Simulation summary

r2SCAN gives Ca3Rh4Sb4 (Immm) an ε″ (interband, 0.5 eV) of 37, an ε″ (interband, 0.75 eV) of 27, an ε″ (interband, 1 eV) of 22, an ε″ (interband, 1.25 eV) of 18, an ε″ (interband, 1.5 eV) of 17 and an ε″ (interband, 2 eV) of 14.